Computed values

At the r²SCAN level, rhombohedral InPtPdLa in No. 160 shows a reflectivity for light of wavelength 450 nm of 40 %, a reflectivity for light of wavelength 550 nm of 45 %, a reflectivity for light of wavelength 633 nm of 49 % and a reflectivity for light of wavelength 650 nm of 52 %.

At the r²SCAN level, rhombohedral Zn2Zr2C in No. 166 shows a reflectivity for light of wavelength 450 nm of 56 %, a reflectivity for light of wavelength 550 nm of 60 %, a reflectivity for light of wavelength 633 nm of 64 % and a reflectivity for light of wavelength 650 nm of 64 %.

At the r²SCAN level, hexagonal Sn3Ca5 in No. 193 shows a reflectivity for light of wavelength 450 nm of 49 %, a reflectivity for light of wavelength 550 nm of 46 %, a reflectivity for light of wavelength 633 nm of 47 % and a reflectivity for light of wavelength 650 nm of 46 %.

According to r²SCAN, orthorhombic Ga6Mg2La in No. 71 has a reflectivity for light of wavelength 450 nm of 60 %, a reflectivity for light of wavelength 550 nm of 63 %, a reflectivity for light of wavelength 633 nm of 62 % and a reflectivity for light of wavelength 650 nm of 62 %.

According to r²SCAN, SrPt2ZnAl in I-4m2 has a reflectivity for light of wavelength 450 nm of 49 %, a reflectivity for light of wavelength 550 nm of 56 %, a reflectivity for light of wavelength 633 nm of 64 % and a reflectivity for light of wavelength 650 nm of 63 %.

At the r²SCAN level, tetragonal InIrY2 in No. 123 shows a reflectivity for light of wavelength 450 nm of 46 %, a reflectivity for light of wavelength 550 nm of 46 %, a reflectivity for light of wavelength 633 nm of 51 % and a reflectivity for light of wavelength 650 nm of 52 %.

At the r²SCAN level, tetragonal Ru2VSc in No. 123 shows a reflectivity for light of wavelength 450 nm of 63 %, a reflectivity for light of wavelength 550 nm of 67 %, a reflectivity for light of wavelength 633 nm of 65 % and a reflectivity for light of wavelength 650 nm of 64 %.

According to r²SCAN, monoclinic Y4CO3 in No. 13 has a reflectivity for light of wavelength 450 nm of 13 %, a reflectivity for light of wavelength 550 nm of 35 %, a reflectivity for light of wavelength 633 nm of 78 % and a reflectivity for light of wavelength 650 nm of 80 %.

According to r²SCAN, tetragonal Sn2Ni9Zr in No. 123 has a reflectivity for light of wavelength 450 nm of 49 %, a reflectivity for light of wavelength 550 nm of 59 %, a reflectivity for light of wavelength 633 nm of 65 % and a reflectivity for light of wavelength 650 nm of 66 %.

At the r²SCAN level, hexagonal Ni12Ca2Si7 in No. 174 shows a reflectivity for light of wavelength 450 nm of 47 %, a reflectivity for light of wavelength 550 nm of 51 %, a reflectivity for light of wavelength 633 nm of 53 % and a reflectivity for light of wavelength 650 nm of 55 %.

At the r²SCAN level, monoclinic In3Pt2Mg4 in No. 12 shows a reflectivity for light of wavelength 450 nm of 61 %, a reflectivity for light of wavelength 550 nm of 64 %, a reflectivity for light of wavelength 633 nm of 67 % and a reflectivity for light of wavelength 650 nm of 68 %.

According to r²SCAN, La2Cu7Al3 in P2/m has a reflectivity for light of wavelength 450 nm of 51 %, a reflectivity for light of wavelength 550 nm of 49 %, a reflectivity for light of wavelength 633 nm of 56 % and a reflectivity for light of wavelength 650 nm of 59 %.

According to r²SCAN, cubic GaWNb6 in No. 200 has a reflectivity for light of wavelength 450 nm of 62 %, a reflectivity for light of wavelength 550 nm of 61 %, a reflectivity for light of wavelength 633 nm of 64 % and a reflectivity for light of wavelength 650 nm of 65 %.

According to r2SCAN+rVV10, Sr3Au4Bi2 in C2/m has a reflectivity for light of wavelength 450 nm of 52 %, a reflectivity for light of wavelength 550 nm of 54 %, a reflectivity for light of wavelength 633 nm of 48 % and a reflectivity for light of wavelength 650 nm of 47 %.

According to r²SCAN, orthorhombic RhY3B7 in No. 63 has a reflectivity for light of wavelength 450 nm of 42 %, a reflectivity for light of wavelength 550 nm of 40 %, a reflectivity for light of wavelength 633 nm of 41 % and a reflectivity for light of wavelength 650 nm of 42 %.

At the r²SCAN level, hexagonal Cu4PdLa in No. 187 shows a reflectivity for light of wavelength 450 nm of 49 %, a reflectivity for light of wavelength 550 nm of 51 %, a reflectivity for light of wavelength 633 nm of 56 % and a reflectivity for light of wavelength 650 nm of 56 %.

At the r²SCAN level, rhombohedral Zn3Au3Zr2 in No. 160 shows a reflectivity for light of wavelength 450 nm of 48 %, a reflectivity for light of wavelength 550 nm of 48 %, a reflectivity for light of wavelength 633 nm of 49 % and a reflectivity for light of wavelength 650 nm of 50 %.

According to r²SCAN, tetragonal AlGa4Mg5 in No. 123 has a reflectivity for light of wavelength 450 nm of 82 %, a reflectivity for light of wavelength 550 nm of 73 %, a reflectivity for light of wavelength 633 nm of 76 % and a reflectivity for light of wavelength 650 nm of 77 %.

According to r²SCAN, tetragonal Zn5Sr4Ba in No. 123 has a reflectivity for light of wavelength 450 nm of 63 %, a reflectivity for light of wavelength 550 nm of 61 %, a reflectivity for light of wavelength 633 nm of 61 % and a reflectivity for light of wavelength 650 nm of 60 %.

According to r²SCAN, cubic InAgMgLa in No. 216 has a reflectivity for light of wavelength 450 nm of 55 %, a reflectivity for light of wavelength 550 nm of 58 %, a reflectivity for light of wavelength 633 nm of 63 % and a reflectivity for light of wavelength 650 nm of 63 %.

At the r2SCAN+rVV10 level, monoclinic La6GeS5 in No. 12 shows a reflectivity for light of wavelength 450 nm of 21 %, a reflectivity for light of wavelength 550 nm of 24 %, a reflectivity for light of wavelength 633 nm of 30 % and a reflectivity for light of wavelength 650 nm of 30 %.

At the r²SCAN level, orthorhombic TiCoCuS4 in No. 74 shows a reflectivity for light of wavelength 450 nm of 38 %, a reflectivity for light of wavelength 550 nm of 43 %, a reflectivity for light of wavelength 633 nm of 43 % and a reflectivity for light of wavelength 650 nm of 43 %.

According to r²SCAN, Pd5InAs in P4/mmm has a reflectivity for light of wavelength 450 nm of 58 %, a reflectivity for light of wavelength 550 nm of 66 %, a reflectivity for light of wavelength 633 nm of 65 % and a reflectivity for light of wavelength 650 nm of 64 %.

At the r²SCAN level, monoclinic SnNiY2 in No. 11 shows a reflectivity for light of wavelength 450 nm of 42 %, a reflectivity for light of wavelength 550 nm of 52 %, a reflectivity for light of wavelength 633 nm of 54 % and a reflectivity for light of wavelength 650 nm of 53 %.